Computed values

| crystal | space group | case | theory | remark | result |
|---|---|---|---|---|---|
| Ti6CN2 | P-31m | - | HISS | doubtful | magnetic moment 0.20 μB per atom |
| Sc$_5$MgGa$_3$ | P6$_3$/mcm | - | r2SCAN meta-GGA | - | volume 20.0 Å³ per atom |
| ZnTaWN$_3$ | R3m | temperature: 300 | Boltzmann equation in PET-MAD, on a structure that the potential relaxed and DFT didn't | without scattering by electrons | lattice thermal conductivity along b at 300 K by the Boltzmann equation in a learned potential 51.45 W/(m K); lattice thermal conductivity along c at 300 K by the Boltzmann equation in a learned potential 14.86 W/(m K) |
| Ba$_6$Mo$_3$O$_{14}$ | P3 | - | r²SCAN+U | has imaginary modes | most imaginary phonon frequency -64 cm-1; highest phonon frequency 907 cm-1 |
| CH$_3$NH$_3$InCl$_3$ | Pm | - | r²SCAN+rVV10 | - | formation energy -0.67 eV per atom |
| MnSc$_2$SnO$_6$ | R3 | - | r²SCAN+U | - | mean on site force constant (Mn) 133 N/m; mean on site force constant (Sc) 247 N/m; mean on site force constant (Sn) 413 N/m; mean on site force constant (O) 190 N/m |
| Ru$_5$Pt | Amm2 | - | r2SCAN meta-GGA | - | states at Fermi level with spin-orbit coupling 0.75 per eV per atom; cohesive energy with spin-orbit coupling 5.94 eV/atom |
| tetragonal magnesium silicon arsenide (100) with a monoclinic alumina (100) overlayer | - | - | r²SCAN+rVV10 | - | work of separation 0.63 J/m²; shortest distance across 1.80 Å; interface dipole -1.58 eV |
| C$_{12}$H$_{10}$N$_4$O$_3$ | P$\bar{1}$ | - | r²SCAN+rVV10 | - | electrons per atom (filled shells, N 2p) 3.2; band centre from the valence band top (filled shells, N 2p) -5.61 eV |
| Mg$_2$VWO$_6$ | P1 | - | r²SCAN+U | - | energy above hull 63 meV/atom; density 5.99 g/cm³ |
| In$_6$PAs$_4$Sb | P3m1 | - | r2SCAN meta-GGA | - | lowest optical phonon at the zone centre (negative if imaginary) 26.34 cm⁻¹ |
| Al2Ga2PAs2Sb | P1 | - | r2SCAN meta-GGA | - | hole mass (harmonic mean over directions) 0.208 m_e; energy of mixing from Ga4PAs2Sb and Al4PAs2Sb in the I-4 structure 3.593 meV/atom |
| Sc6ReO12 | R-3 | - | r²SCAN and HSE06 | - | static dielectric constant 26.3 |
| interface of strontium hafnate with Pb$_{0.5}$Sr$_{0.5}$SnO$_3$ on NdScO$_3$(001) | - | - | a dielectric-dependent hybrid + spin-orbit coupling | - | hole barrier from the first layer into the second -0.921 eV; theoretical first layer's gap 6.321 eV; theoretical second layer's gap 3.345 eV |
| LiBaYS$_3$ | Cmcm | - | r2SCAN meta-GGA | - | r2SCAN gap without the coupling 2.25 eV |
| ordered Si$_{1.5}$Ge$_{0.5}$C | I$\bar{4}$m2 | +3% biaxial strain in the (100) plane, other dimensions held | DFT-LDA | - | density of states within about 0.2 eV of the Fermi level 0.168 states/eV per atom |
| ilmenite-type KSbO$_3$ | - | - | r²SCAN+rVV10 | - | bulk modulus 82 GPa |
| VZn$_2$ | P6$_3$/mmc | - | r2SCAN meta-GGA | - | largest atomic moment 2.10 μB; magnetisation 0.00 T; size of the spin polarisation at Fermi level 0.00 %; lead of parallel spins over the best other order -232 meV per magnetic atom |
| C$_4$N$_5$Se$_3$ | P$\bar{1}$ | - | vdW-DF2 | doubtful: it includes the strain energy of another functional's geometry | formation energy 0.54 eV per atom |
| Ir$_4$PtIn$_5$ | P4/mmm | - | r2SCAN meta-GGA | - | absorption of a small sphere in water (400 to 700 nm) 18 μm²/μm³; absorption of a small sphere in water (700 to 1350 nm) 6.7 μm²/μm³ |
| Sc$_4$GeTe$_4$ | C2/m | valence-band holes | r²SCAN + spin-orbit coupling | The undoped crystal's own electrons and holes change the coefficient by 10 μV/K or more up to 10²⁰ per cm³ at 300 K, up to 10²⁰ at 600 K and up to 10²⁰ at 900 K, and the second set's often at heavier doping and lower temperature too. Those values, of which some even have their sign reversed, hang on the overlap, and on giving electrons and holes the same relaxation time. r2SCAN can close a real gap. HSE06 gives these bands no gap | Seebeck coefficient at 300 K (doping 1e+18 per cm³) -20 μV/K; Seebeck coefficient at 300 K (doping 1e+19 per cm³) -20 μV/K; Seebeck coefficient at 300 K (doping 1e+20 per cm³) -17 μV/K; Seebeck coefficient at 300 K (doping 1e+21 per cm³) 16 μV/K |
| YNi4Pd | F-43m | - | r2SCAN meta-GGA | - | interband ε2 (3 eV) 10; interband ε2 (5 eV) 7.6 |
| amorphous Fe–Mo–B alloy (74 at.% Fe, 10 at.% Mo and 16 at.% B) | - | - | r2SCAN meta-GGA | a learned potential made the glass | harmonic heat capacity (500 K) 0.450 J/(g K); harmonic heat capacity (600 K) 0.457 J/(g K) |
| Ti$_2$Ni$_2$GaSb | I$\bar{4}$2d | - | r2SCAN meta-GGA | - | energy above hull 0.0 meV/atom; cohesive energy 4.66 eV/atom; density 6.97 g/cm³; formation energy with spin-orbit coupling -0.650 eV/atom |